Calculated properties

[r2SCAN+rVV10] AgTe3I (Pmna): total spin moment per formula unit = 0.00 μB